| Crystal | Space group | System | Functional | ΔE_O (RPBE) [eV] |
|---|---|---|---|---|
| CeSn3 | Pm-3m | (111) surface | RPBE | -0.43 |